Calculations on the Y 3d photoelectron line of Y₂(CN₂)₃ in C2/m, monoclinic (reference: yttrium, in space group 194) with r2SCAN yield a binding energy relative to the valence band maximum of 156.53 eV, a core-level ΔE_b of 0.73 eV, an initial-state core-level shift of -1.37 eV and a final-state relaxation component of ΔBE of 2.10 eV.
Calculations on the La 3d5/2 photoelectron line of Ba₂LaNbO₆ in C2/m, monoclinic with HSE06 yield a binding energy relative to the valence band maximum of 826.34 eV.
With HSE06, we obtain for the Fe 2p3/2 photoelectron line of trirutile Fe₂TeO₆ a binding energy relative to the valence band maximum of 706.88 eV.
With HSE06, we obtain for the Sr 3d5/2 photoelectron line of tetragonal SrSnO₃ a binding energy relative to the valence band maximum of 129.54 eV.
Calculations on the W 4f photoelectron line of triclinic La₂W₂O₉ (reference: tungsten, in space group 229) with r2SCAN yield a binding energy relative to the valence band maximum of 32.88 eV, a core-level ΔE_b of 1.48 eV, an initial-state core-level shift of -0.13 eV and a final-state relaxation component of ΔBE of 1.61 eV.
Calculations on the O 1s photoelectron line of Ca₂RuO₄ in Pbca, orthorhombic with HSE06 yield a binding energy relative to the valence band maximum of 527.70 eV.
With r2SCAN, we obtain for the Se 3d photoelectron line of chalcopyrite CuGaSe₂ in I4̄2d, tetragonal (reference: 2H-NbSe2, in space group 194) a binding energy relative to the valence band maximum of 54.54 eV, a core-level ΔE_b of 1.44 eV, an initial-state core-level shift of 0.88 eV and a final-state relaxation component of ΔBE of 0.55 eV.
With r2SCAN, we obtain for the Ca 2p core level of CaYO(BO3) in Pnma (reference: calcium, in space group 225) a binding energy relative to the valence band maximum of 344.26 eV, a core-level ΔE_b of -1.94 eV, an initial-state core-level shift of -4.86 eV and a final-state relaxation component of ΔBE of 2.91 eV.
With HSE06, we obtain for the Al 2p3/2 core level of zinc-blende AlAs in F-43m a binding energy relative to the valence band maximum of 72.63 eV.
Calculations on the Zn 2p photoelectron line of ZnInGaO₄ in R3m, rhombohedral (reference: zinc, in space group 194) with r2SCAN yield a binding energy relative to the valence band maximum of 1019.46 eV, a core-level ΔE_b of -2.34 eV, an initial-state core-level shift of -4.50 eV and a final-state relaxation component of ΔBE of 2.16 eV.
Calculations on the Cu 2p core level of Cu2Ga2Se3S in C2 (reference: copper, in space group 225) with r2SCAN yield a binding energy relative to the valence band maximum of 932.39 eV, a core-level ΔE_b of -0.31 eV, an initial-state core-level shift of -1.35 eV and a final-state relaxation component of ΔBE of 1.04 eV.
With r²SCAN+U, we obtain for the O 1s core level of CaMoO3 in Pnma a binding energy relative to the valence band maximum of 529.44 eV.
With HSE06, we obtain for the O 1s photoelectron line of beta-WO₃ in Pbcn, orthorhombic a binding energy relative to the valence band maximum of 526.76 eV.
With r2SCAN, we obtain for the N 1s photoelectron line of ScAlN₂ in Pmc2₁, orthorhombic (reference: TiN, in space group 225) a binding energy relative to the valence band maximum of 394.53 eV, a core-level ΔE_b of -2.64 eV, an initial-state core-level shift of -3.63 eV and a final-state relaxation component of ΔBE of 0.99 eV.
Calculations on the Ta 4f7/2 photoelectron line of β-Li₃TaO₄ with HSE06 yield a binding energy relative to the valence band maximum of 22.33 eV.
With HSE06, we obtain for the Se 3d5/2 photoelectron line of B1 PbSe a binding energy relative to the valence band maximum of 52.62 eV.